Simulation summary

crystal	space group	functional	m_orb(Ni) for M ∥ b [μB]	nickel orbital moment m_orb for S ∥ a [μB]
Co2NiGa2	#63	r2SCAN with spin–orbit coupling	0.004	0.012